Simulation summary

## Ti2RuO [P21/m]
r2SCAN meta-GGA results
maximum local magnetic moment: 0.31 μB
saturation magnetization: 0.00 T
magnitude of the spin polarisation of the Fermi-level density of states: 0.00 %

## MnCo5Pt4 [C2]
r2SCAN meta-GGA results
maximum local magnetic moment: 3.74 μB
saturation magnetization: 1.36 T
magnitude of the spin polarisation of the Fermi-level density of states: 42 %
magnetic energy difference ΔE = E_other − E_FM (lowest-energy other order): 12 meV per magnetic atom

## tetragonal Hf₂VMoSb₂ [P4̄m2]
r2SCAN meta-GGA results
maximum local magnetic moment: 1.45 μB
saturation magnetization: 0.00 T
magnitude of the spin polarisation of the Fermi-level density of states: 0.00 %
magnetic energy difference ΔE = E_other − E_FM (lowest-energy other order): -36 meV per magnetic atom

## rhombohedral CoPt₂Al₄ [R3̄m]
r2SCAN meta-GGA results
maximum local magnetic moment: 0.90 μB
saturation magnetization: 0.00 T
magnitude of the spin polarisation of the Fermi-level density of states: 0.00 %
magnetic energy difference ΔE = E_other − E_FM (lowest-energy other order): -25 meV per magnetic atom

## tetragonal Ti₅Mn₄In [P4/mmm]
r2SCAN meta-GGA results
remark: the magnetic order is undecided
maximum local magnetic moment: 2.43 μB
saturation magnetization: 0.167 T
magnitude of the spin polarisation of the Fermi-level density of states: 52 %

## KNaNi2O4 [P1]
r²SCAN+U results
maximum local magnetic moment: 0.92 μB
saturation magnetization: 0.00 T
magnetic energy difference ΔE = E_other − E_FM (lowest-energy other order): -19 meV per magnetic atom

## Gd2MgZrO6 [R3]
HSE06 hybrid DFT results
remark: the magnetic order is undecided
maximum local magnetic moment: 6.87 μB
saturation magnetization: 0.00 T
magnetic energy difference ΔE = E_other − E_FM (lowest-energy other order): -1 meV per magnetic atom

## orthorhombic Ti₃FeC₄ [Cmmm]
r2SCAN meta-GGA results
maximum local magnetic moment: 1.92 μB
saturation magnetization: 0.00 T
magnitude of the spin polarisation of the Fermi-level density of states: 0.00 %
magnetic energy difference ΔE = E_other − E_FM (lowest-energy other order): -15 meV per magnetic atom

## hexagonal HfMn₂ [P6₃/mmc]
r2SCAN meta-GGA results
maximum local magnetic moment: 3.13 μB
saturation magnetization: 0.00 T
magnitude of the spin polarisation of the Fermi-level density of states: 0.00 %
magnetic energy difference ΔE = E_other − E_FM (lowest-energy other order): -143 meV per magnetic atom

## rhombohedral MgMnSe₂ [R3̄m]
r2SCAN meta-GGA results
maximum local magnetic moment: 4.45 μB
saturation magnetization: 0.00 T
magnetic energy difference ΔE = E_other − E_FM (lowest-energy other order): -21 meV per magnetic atom

## tetragonal TaTcO₄ [I4₁md]
HSE06 hybrid DFT results
maximum local magnetic moment: 1.14 μB
saturation magnetization: 0.00 T
magnetic energy difference ΔE = E_other − E_FM (lowest-energy other order): -115 meV per magnetic atom

## Mn3Fe2Si3 [P63/mcm]
r2SCAN meta-GGA results
maximum local magnetic moment: 3.20 μB
saturation magnetization: 1.54 T
magnitude of the spin polarisation of the Fermi-level density of states: 21 %
magnetic energy difference ΔE = E_other − E_FM (lowest-energy other order): 18.1 meV per magnetic atom